Computed values

* Cu2 P1 Ti1 (I41/amd), Cu and Ti on each other's sites, charge: 0: r²SCAN swap energy ΔE_swap for two nearby atoms 2.53 eV
* Sr2CuAu3As4 (P-4m2): r²SCAN interband contribution to ε_2 at 3 eV 12, interband contribution to ε_2 at 5 eV 7.8
* Si0.4286N0.5714 glass, Fe atom occupying a Si site (FeSi), site-averaged: HSE (remark: this method failed its lab check in oxides; a learned potential made the glass) charge-state transition level (-1/-2) referenced to the VBM 2.55 eV, charge-state transition level (-1/-2) under the CBM 1.66 eV
* Mn1 Ni5 P1 (P4/mmm): r²SCAN shortest Ni–P bond length 2.21 angstrom, shortest Mn–Ni bond length 2.52 angstrom
* Mg1 Pb1 S3 Sn1 (P3m1): PET-OMAD-S (machine-learned potential) minimum optical phonon frequency ω_min at the Γ point (imaginary modes negative) 45.80 cm^-1
* Fe12P5 (R32): r²SCAN bulk modulus 171 GPa
* film of cubic Pd16S7(110) on cubic GaN(110): r2SCAN+rVV10 smallest cross-interface atomic separation 1.76 angstrom, interface dipole (ID) 0.05 eV
* Ag3 Au6 Pd2 (C2/m): r²SCAN EFG V_zz (Pd) -1.59 ×10²¹ V/m², EFG asymmetry parameter η at the Pd site 0.79, Pd NQCC (absolute value) 25.4 MHz, Pd NQR frequency ν_NQR (highest line) 6.95 MHz